DFT results

junction between Si0.65625Ge0.3125Sn0.03125 and Si0.5Ge0.5, pseudomorphic on Si0.5Ge0.5(001) / HSE06 with spin–orbit coupling / electron barrier from the first layer into the second 0.099 eV / hole barrier from the first layer into the second -0.066 eV / calculated first layer's gap 0.935 eV / calculated second layer's gap 0.968 eV
junction between AlSb and In0.375Ga0.625Sb, pseudomorphic on Al0.3125Ga0.6875Sb(001) / HSE06 with spin–orbit coupling / electron barrier from the first layer into the second -0.592 eV / hole barrier from the first layer into the second -0.562 eV / calculated first layer's gap 1.483 eV / calculated second layer's gap 0.328 eV
junction between MgSe0.625Te0.375 and CdSe, pseudomorphic on GaSb(001) / HSE06 with spin–orbit coupling / electron barrier from the first layer into the second -1.369 eV / hole barrier from the first layer into the second -0.067 eV / calculated first layer's gap 2.824 eV / calculated second layer's gap 1.388 eV
InAs0.5P0.25Sb0.25/Al0.3125Ga0.6875As0.0625Sb0.9375 on InAs(110) / HSE06 with spin–orbit coupling / electron barrier from the first layer into the second 0.970 eV / hole barrier from the first layer into the second -0.252 eV / calculated first layer's gap 0.261 eV / calculated second layer's gap 0.979 eV
GaP/Al0.8125Ga0.1875As on Al0.9375Ga0.0625P(001) / HSE06 with spin–orbit coupling / electron barrier from the first layer into the second -0.318 eV / hole barrier from the first layer into the second -0.172 eV / calculated first layer's gap 2.152 eV / calculated second layer's gap 1.661 eV
junction between ZnSe and MgS, pseudomorphic on MgS(001) / HSE06 with spin–orbit coupling / electron barrier from the first layer into the second 0.579 eV / hole barrier from the first layer into the second 1.637 eV / calculated first layer's gap 2.323 eV / calculated second layer's gap 4.539 eV
junction between In0.8125Al0.1875As0.625Sb0.375 and GaAs0.0625Sb0.9375, pseudomorphic on InAs(110) / HSE06 with spin–orbit coupling / electron barrier from the first layer into the second 0.446 eV / hole barrier from the first layer into the second -0.285 eV / calculated first layer's gap 0.382 eV / calculated second layer's gap 0.544 eV
junction between Al0.375Ga0.625As and AlAs, pseudomorphic on GaAs(110) / HSE06 with spin–orbit coupling / electron barrier from the first layer into the second -0.206 eV / hole barrier from the first layer into the second 0.363 eV / calculated first layer's gap 1.811 eV / calculated second layer's gap 1.969 eV
junction between Si0.03125Ge0.96875 and Al0.1875Ga0.8125As0.5P0.375Sb0.125, pseudomorphic on GaAs(110) / HSE06 with spin–orbit coupling (remark: this method failed a lab check: barrier for electrons) / electron barrier from the first layer into the second 0.291 eV
Si0.5Ge0.5/Si0.375Ge0.625 on Si0.75Ge0.25(001) / HSE06 with spin–orbit coupling / electron barrier from the first layer into the second 0.047 eV / hole barrier from the first layer into the second -0.135 eV / calculated first layer's gap 0.902 eV / calculated second layer's gap 0.814 eV
junction between AgNbO3 and CaZr0.5Ge0.5O3, pseudomorphic on KSbO3(001) / a dielectric-dependent hybrid with spin–orbit coupling (remark: this method failed a lab check: barrier for electrons) / electron barrier from the first layer into the second 2.75 eV
junction between Hg0.25Zn0.6875Mg0.0625Te and Zn0.3125Mg0.6875Se0.375Te0.625, pseudomorphic on CdSe0.75Te0.25(001) / HSE06 with spin–orbit coupling / electron barrier from the first layer into the second 0.370 eV / hole barrier from the first layer into the second 0.715 eV / calculated first layer's gap 1.293 eV / calculated second layer's gap 2.378 eV